Simulation summary

Q: What does DFT (r2SCAN) give for potassium ruthenium oxide (K4RuO5) (C2)?
A: The Néel temperature is 5.8 K, the molecular-field ordering temperature is 11 K, the Curie–Weiss temperature is -15 K, the total magnon bandwidth W_mag is 4.2 meV and the spin-wave velocity v_sw (maximum) is 2.9 km/s.

Task: estimate the DFT (r2SCAN) result for KBaBO3 (C2/m).
Answer: volume per atom 15.4 Å³/atom

Q: What does DFT (r2SCAN) give for VCo5Ni6 intermetallic (Immm)?
A: The ΔE_f is -0.04 eV per atom.

Q: What does r2SCAN+rVV10 give for Ba4SiTeI2 (P2/m)?
A: The density of states at the Fermi level is 0.049 per eV per atom.